Computed values

[HSE06] Si(001)/CoSi2(001) heterointerface having a half plane of Co atoms, with Sn atoms occupying Si sites, 1.69×10¹⁴ per cm² (remark: an idealized interface; the same calculation in r2SCAN failed its lab check): change in n-type Schottky barrier height (doped − undoped) = -0.04 eV
[HSE06] Mg in place of Ga at the interface of Pt(110) on β-Ga2O3(100), 1.89×10¹⁴ per cm² (remark: a lone dopant may differ; an idealized interface; the same calculation in r2SCAN failed its lab check on Si and Ge): change in n-type Schottky barrier height (doped − undoped) = 0.65 eV
[HSE06] TiC contact, (111) face, on the (0001) face of 4H-SiC, with nitrogen on carbon sites at the interface, 3.05×10¹⁴ per cm² (remark: a lone dopant may differ; an idealized interface; the same calculation in r2SCAN failed its lab check on Si and Ge): change in n-type Schottky barrier height (doped − undoped) = 0.02 eV